{"formula": "ordered In0.5Ga0.5Bi", "sg": "P3m1, #156", "xc": "PET-OMAD-S (machine-learned potential)", "cell volume per atom [Å³/atom]": 34.8}
{"formula": "Ge3Sn8C", "sg": "P3m1", "xc": "GGA-PBEsol", "cell volume per atom [Å³/atom]": 28.5}
{"formula": "TaP", "sg": "P-6m2, #187", "xc": "r²SCAN", "cell volume per atom [Å³/atom]": 15.8}
{"formula": "SrAgSi", "sg": "I-4m2", "xc": "r²SCAN", "cell volume per atom [Å³/atom]": 25.1}
{"formula": "Nb3Ta2Mo2", "sg": "R-3m", "xc": "SG4", "cell volume per atom [Å³/atom]": 16.8}
{"formula": "(NH3OH)3PO4", "sg": "R3c, #161", "xc": "r2SCAN+rVV10", "cell volume per atom [Å³/atom]": 7.7}
{"formula": "MgIBr", "sg": "P21/m", "xc": "r2SCAN+rVV10", "cell volume per atom [Å³/atom]": 31.0}
{"formula": "Ca2PdCuAl4", "sg": "Amm2", "xc": "HSE", "cell volume per atom [Å³/atom]": 19.6}
{"formula": "Ca2Ga2O5", "sg": "Ima2, #46", "case": "+1.2% strain applied along the [010] axis", "xc": "r²SCAN", "cell volume per atom [Å³/atom]": 12.2}
{"formula": "Mn4Co2SnSi", "sg": "P-4m2, #115", "case": "m/n superlattice, m = 1, n = 1", "xc": "GGA-PBEsol", "remark": "doubtful", "cell volume per atom [Å³/atom]": 11.8}
{"formula": "Sr3Ge2Sb4", "sg": "P21/c", "xc": "r2SCAN+rVV10", "cell volume per atom [Å³/atom]": 32.8}
{"formula": "Pd3Ge", "sg": "P63/mmc, #194", "xc": "HSE", "cell volume per atom [Å³/atom]": 14.7}
{"formula": "Ba3SnTe", "sg": "Pnma, #62", "xc": "r²SCAN", "cell volume per atom [Å³/atom]": 45.1}
{"formula": "spinel MgSc2Se4", "xc": "r2SCAN+rVV10", "cell volume per atom [Å³/atom]": 24.6}
{"formula": "ZrMn3Sb8", "sg": "R-3, #148", "xc": "r²SCAN", "cell volume per atom [Å³/atom]": 25.8}
{"formula": "MoGaOF2", "sg": "P4/mmm, #123", "xc": "GGA-PBEsol", "remark": "doubtful", "cell volume per atom [Å³/atom]": 13.6}